Na8InAg3Pb4 [P-6m2] by PET-MAD-S 1.6 (machine-learned potential) => conventional cell volume 446.6 Å³, number of atoms in the cell 16
LiCeO2 [P21/c] by r2SCAN => conventional cell volume (Z = 4) 202.2 Å³
Co4RuNi [P-6m2] by PET-OMat-S (machine-learned potential) => conventional cell volume 68.76 Å³, number of formula units Z 1
orthorhombic InGa2Al2P5 [Imm2, orthorhombic] by PET-OMat-S (machine-learned potential) => conventional cell volume (20 atoms) 437.9 Å³